DFT results

## Ag2ZnSnS4 [I-42m]
r2SCAN meta-GGA results
m_h* (Fröhlich model): 0.71 m_0
Fröhlich-model mass m* of conduction electrons: 0.15 m_0